Computed values

According to HSE06 hybrid DFT, orthorhombic Zn2PN3 (Cmc21) has a volume of the conventional unit cell (Z = 4) of 251.7 Å³ and a volume per atom of 10.49 Å³.
At the r2SCAN meta-GGA level, A-site-ordered perovskite CaCu3Mn4O12 shows a unit-cell volume (Z = 2) of 370.0 Å³.
According to r2SCANh, PbCd16Ge15N32 (P1) has a unit cell volume of 846.1 Å³ and a number of formula units Z of 1.
At the r2SCAN+U level, monoclinic CuV5O12 (C2) shows a conventional cell volume (36 atoms) of 475.9 Å³ and a volume per atom of 13.22 Å³.